Computed values

[r2SCAN meta-GGA] FeNi3 (C2/m) (remark: metallic, and in good metals electrons carry most of the heat): PBEsol Wiedemann-Franz electronic thermal conductivity κ_el at 300 K = 320 W m-1 K-1, B/G ratio = 2.28, longitudinal sound velocity v_L = 6.05 km s⁻¹, transverse elastic wave velocity v_t = 3.18 km s⁻¹, mean sound velocity v_m = 3.56 km s⁻¹, θ_D = 478 K, amorphous limit of the lattice thermal conductivity = 1.4 W m-1 K-1 [lab value: FeNi3 (phase not stated): Debye temperature 400 K (calorimetric, approximate value, specific heat)]
[DFT (PBEsol)] Ti5Co4Cu (P4/mmm): ΔE_f = -0.34 eV per atom